When tetragonal SrMnRuP<sub>2</sub> in I-4m2 is calculated with r²SCAN, the Sr 4d contribution to N(E<sub>F</sub>) in states per eV per Sr atom is 0.22, the Mn 3d contribution to N(E<sub>F</sub>) in states per eV per Mn atom is 0.59, the Ru 4d contribution to N(E<sub>F</sub>) in states per eV per Ru atom is 0.76 and the P 3p contribution to N(E<sub>F</sub>) in states per eV per P atom is 0.26.